Simulation summary

AgZn5 [P-62m]; r2SCAN+SOC; unit-cell volume (6 atoms): 86.98 Å³
Na2PbVCl8 [P2/m]; r2SCAN+U+rVV10; unit-cell volume (Z = 1): 300.0 Å³
Nb2VN3 [P-6m2]; PET-OMat-S (machine-learned potential); unit-cell volume (6 atoms): 61.94 Å³
MgCd2S2Se [Cm]; PBE0-1/3; unit-cell volume: 305.1 Å³; number of formula units Z: 2
W3TcC4 [P-6m2]; r2SCAN meta-GGA; unit-cell volume (Z = 1): 82.00 Å³
HfRuCrN3 [I4mm]; PET-OMat-S (machine-learned potential); unit-cell volume: 124.0 Å³; number of atoms in the cell: 12
Pb2Nb2O3(SeO3)4 [C2/c]; PBE+D3; unit-cell volume (Z = 4): 1455 Å³
L12 PdCu3; RPBE; unit-cell volume: 53.05 Å³; number of atoms in the cell: 4; volume per atom: 13.26 Å³
cubic perovskite BaMoO3 [Pm-3m]; r2SCAN meta-GGA; unit-cell volume (Z = 1): 65.88 Å³; volume per atom: 13.18 Å³
Fe4Pt3Ni [C2/m]; PET-OMat-S (machine-learned potential); unit-cell volume (Z = 2): 213.0 Å³
LiCrTe2 [P-3m1]; PET-OMat-S (machine-learned potential); unit-cell volume: 93.28 Å³; number of atoms in the cell: 4
Ca2AgAl7 [P-4m2]; rev-vdW-DF2; unit-cell volume (Z = 1): 206.8 Å³
CaLa2O4 [Cmcm]; HSE06 hybrid DFT; unit-cell volume (28 atoms): 464.1 Å³
W3MoSe5Te3 [Pm]; PBE+D3(BJ); unit-cell volume: 256.2 Å³; number of atoms in the cell: 12
AlSi [P2_1/m]; r2SCAN+D3(BJ); unit-cell volume: 63.93 Å³; number of formula units Z: 2
Pb2TiO4 [Imm2]; vdW-DF-cx; unit-cell volume: 645.5 Å³; number of formula units Z: 6